Compound, Symmetry, System, Functional, Conduction band minimum below the vacuum level [eV]
MgB9N, R-3m, "(01-12) surface, ending in 4 B over 2 B, from the bulk band edges", HSE06 hybrid DFT, 4.3
potassium hydroxide, #14, "(11-2) surface plane, terminated by H over O, from the bulk band edges", r2SCAN meta-GGA, -0.1